{"formula": "CsSi3As3", "sg": "Pmn2_1", "xc": "r2SCAN+rVV10", "bulk modulus B0 [GPa]": 29}
{"formula": "Ti4WPd3", "sg": "P4/mmm", "xc": "r2SCAN+SOC", "magnetocrystalline anisotropy K [MJ/m³]": -0.078, "magneto-crystalline anisotropy energy E_MCA [meV per magnetic atom]": -0.031}
{"formula": "(001) NbCl4 surface", "sg": "C2/m", "case": "terminated by 2 Cl, with Cl beneath, from the bulk band edges", "xc": "r2SCAN+rVV10", "VBM depth below vacuum [eV]": 6.80}
{"formula": "Sc2SiO5", "sg": "I4_1/amd", "xc": "DFT (r2SCAN)", "effective longitudinal optical phonon frequency [meV]": 83}
{"formula": "half-Heusler LaPdBi", "xc": "DFT (r2SCAN)", "enthalpy of formation [eV atom⁻¹]": -1.11}
{"formula": "Ca5Mg", "sg": "P4/mmm", "xc": "PET-OMat-S (machine-learned potential)", "modulus of rigidity (Hill average) [GPa]": 9.11, "Young's modulus E in the Hill approximation [GPa]": 23.44, "elastic stiffness constant C11 [GPa]": 30.95, "elastic stiffness constant C12 [GPa]": 8.56, "elastic stiffness constant C13 [GPa]": 16.17, "elastic stiffness constant C33 [GPa]": 21.25}
{"formula": "Ba2Ta5O9", "sg": "P4/mmm", "xc": "DFT (r2SCAN)", "mass per unit volume [g/cm³]": 10.35, "energy relative to the most stable decomposition products [meV atom⁻¹]": 15, "cohesive energy of the solid [eV atom⁻¹]": 7.17, "total density of states (TDOS) at EF [per eV per atom]": 0.13}
{"formula": "Cs15Bi(PO4)4Se4", "sg": "P1", "xc": "hybrid DFT (HSE06)", "calculated direct band gap [eV]": 2.09, "calculated band gap with SOC [eV]": 2.13}
{"formula": "K4Pa3SnO12", "sg": "Im-3m", "xc": "DFT (r2SCAN)", "L*": 35, "CIELAB a*": -2, "CIELAB b*": -5, "C*ab": 5}
{"formula": "Pt12ZnSn3", "sg": "P4/mmm", "xc": "DFT (r2SCAN)", "bulk modulus B0 [GPa]": 225}
{"formula": "BaCa3Pt6Cu2", "sg": "R3m", "xc": "DFT (PBEsol)", "mean atomic volume [Å³/atom]": 18.3}
{"formula": "AgZn2GaTe4", "sg": "I-42m", "xc": "r2SCAN+rVV10", "enthalpy of formation [eV atom⁻¹]": -0.41}
{"formula": "MnGa2Se4", "sg": "I-42m", "xc": "DFT (r2SCAN)", "vibrational free energy at 50 K [meV atom⁻¹]": 28, "vibrational free energy at 100 K [meV atom⁻¹]": 24, "vibrational free energy at 200 K [meV atom⁻¹]": 2, "vibrational free energy at 298 K [meV atom⁻¹]": -30, "vibrational free energy at 600 K [meV atom⁻¹]": -172, "vibrational free energy at 1000 K [meV atom⁻¹]": -420}
{"formula": "MgLaNi2Sb2", "sg": "P-3m1", "xc": "DFT-LDA", "mean atomic volume [Å³/atom]": 19.2}
{"formula": "Sr3Cu2In3", "sg": "C2/m", "xc": "DFT (r2SCAN)", "mean atomic volume [Å³/atom]": 28.1}
{"formula": "LaAgCdAs2", "sg": "P3m1", "xc": "PET-OMat-S (machine-learned potential)", "lowest zone-centre optic mode frequency (negative when imaginary) [cm^-1]": 55.95}
{"formula": "Bi2O2Se", "sg": "C2/c", "case": "Pb replacing Bi", "xc": "DD-RSH-CAM", "(1+/1−) level relative to the valence band maximum [eV]": 0.91, "(1+/1−) level's depth below the conduction band minimum [eV]": 0.73}
{"formula": "Hf2TaNbC4", "sg": "P2/m", "xc": "DFT (r2SCAN)", "interband imaginary permittivity ε″ at 0.5 eV": 50, "interband imaginary permittivity ε″ at 0.75 eV": 16, "interband imaginary permittivity ε″ at 1 eV": 9.6, "interband imaginary permittivity ε″ at 1.25 eV": 7.8, "interband imaginary permittivity ε″ at 1.5 eV": 6.3, "interband imaginary permittivity ε″ at 2 eV": 5.3}
{"formula": "Sr2ZnAs2", "sg": "Cmc2_1", "xc": "r2SCAN+rVV10", "stiffness coefficient c44 [GPa]": 25.1, "stiffness coefficient c55 [GPa]": 38.3, "stiffness coefficient c66 [GPa]": 38.9}
{"formula": "RaPbCl4", "sg": "P4/mmm", "xc": "r2SCAN+rVV10", "enthalpy of formation [eV atom⁻¹]": -2.17}
{"formula": "Ag2HgGeS4", "sg": "I-42m", "xc": "r2SCAN+SOC", "remark": "The undoped crystal's own electrons and holes change the coefficient by 10 μV/K or more up to 10¹⁸ per cm³ at 600 K and up to 10¹⁹ at 900 K, and the second set's often at heavier doping and lower temperature too. Those values, of which some even have their sign reversed, hang on the gap, and on giving electrons and holes the same relaxation time. r2SCAN usually makes a gap too narrow. HSE06 gives these bands a gap of 1.22 eV", "ni(300 K) [cm^-3]": 2.4e+14, "ni(600 K) [cm^-3]": 1.7e+17, "ni(900 K) [cm^-3]": 2e+18}
{"formula": "Ca2Os3B5", "sg": "C2", "xc": "DFT (r2SCAN)", "stiffness coefficient c11 [GPa]": 239, "stiffness coefficient c12 [GPa]": 73.2, "stiffness coefficient c13 [GPa]": 103, "stiffness coefficient c22 [GPa]": 373, "stiffness coefficient c23 [GPa]": 116, "stiffness coefficient c33 [GPa]": 349}
{"formula": "FeCoNiIr", "sg": "Pmmm", "xc": "DFT (r2SCAN)", "real dielectric function ε1(633 nm)": -8.8, "imaginary part of the dielectric constant at a wavelength of 633 nm": 33}
{"formula": "Zn2SSe", "sg": "Cm", "xc": "PET-OMat-S (machine-learned potential)", "mean atomic volume [Å³/atom]": 21.9}